Calculated properties

mBEEF run on BiSn2LiSe4 (P2/m) finished: calculated E_gap (HOMO-LUMO) = 0.000 eV
PBE0 run on PdZrSi (Pnma), Hf substitutional on Zr, 1 in every 8 substituted finished: calculated E_gap (HOMO-LUMO) = 0.000 eV